r²SCAN gives CaRhSb2 (space group P4/nmm, no. 129) an intraband plasma frequency of 5.24 eV, a root mean square (RMS) electron velocity on the Fermi surface of 7.12 ×10⁵ m/s, a λ × ρ0 of 15.1 ×10⁻¹⁶ Ω m², a minimum plasma frequency of 1.44 eV, a maximum plasma frequency of 6.33 eV and a product of bulk resistivity and mean free path (ρ0λ) along the optimal axis of 10.5 ×10⁻¹⁶ Ω m².